Simulation summary

- rhombohedral Be2Li3F7 (R-3): r2SCAN mass per unit volume 2.09 g cm⁻³, decomposition energy (negative if stable) 44 meV/atom, cohesive energy per atom 4.85 eV atom⁻¹
- KTaS3 (Pm-3m): r2SCAN mass per unit volume 4.628 g cm⁻³, mean nearest-neighbour (NN) spacing 2.621 angstrom, lattice constant a 4.841 angstrom, mean bond length between the S site and its 2 nearest neighbours 2.421 angstrom